Formula; Space group; Method; Electronic permittivity; Refractive index; Birefringence; Reflectance below the gap; Electronic polarisability [Å³ per formula unit]
AgAuF₇; Pnma, no. 62; HSE06 hybrid DFT; 3.11; 1.76; 0.298; 0.076; 13.7